| formula | symmetry | case | theory | remark | result |
|---|---|---|---|---|---|
| Pt8GaGe2 | Immm | - | GGA-PBEsol | - | bulk modulus 221 GPa |
| K2Ti2O5 | C2/m | - | r2SCAN meta-GGA | - | energy of formation -2.89 eV/atom |
| BaCeAgTe2Se | Cmcm | - | r2SCAN+rVV10 | - | energy of formation -1.62 eV/atom |
| Ta2NiRuSn2 | I-42d | - | r2SCAN + SOC | The undoped crystal's own electrons and holes change the coefficient by 10 μV/K or more up to 10¹⁹ per cm³ at 600 K and up to 10²⁰ at 900 K, and the second set's often at heavier doping and lower temperature too. Those values, of which some even have their sign reversed, hang on the gap, and on giving electrons and holes the same relaxation time. HSE06 gives these bands a gap of 0.64 eV | undoped Seebeck coefficient with scattering by density of states (300 K) 389 μV/K; undoped Seebeck coefficient with scattering by density of states (600 K) 147 μV/K; undoped Seebeck coefficient with scattering by density of states (900 K) 3 μV/K |
| Ti2V6C4AsP3 | Cm, no. 8 | - | r2SCAN+rVV10 | doubtful: it includes the strain energy of another functional's geometry | energy of formation -0.89 eV/atom |
| Y12Cu5In | Immm | - | revTPSS | - | density 5.48 g/cm³; states at Fermi level 0.85 per eV per atom |
| Pb3SI3Br | P2_1/m, no. 11 | (001) slab, I termination above Pb, from the bulk band edges | r2SCAN+rVV10 | - | surface electron affinity 3.56 eV |
| orthorhombic aluminium molybdate | - | - | r2SCAN meta-GGA | - | energy above hull 0.0 meV/atom; cohesive energy 5.88 eV/atom; density 3.42 g/cm³ |
| LiAgGe2Cl6 | Pa-3 | - | r2SCAN meta-GGA | - | bulk modulus 14 GPa |
| LaPdIn2 | Cmcm | neutral In vacancy, In-rich | r2SCAN meta-GGA | - | unrelaxed formation energy 1.77 eV; change of net moment 0.0 μB |
| Ti2GaGe3 | Amm2, no. 38 | neutral titanium vacancy defect (v_Ti) (site 1 of 2), vs. pure elements, 54 atoms/cell | r2SCAN meta-GGA | - | defect formation energy 2.86 eV |
| SrCaMgBi2 | Cmc21 | at 600 K | r2SCAN+rVV10 | - | median free path (heat carriers) 13 nm; median speed (heat carriers) 1.8 km/s; median lifetime (heat carriers) 7.3 ps |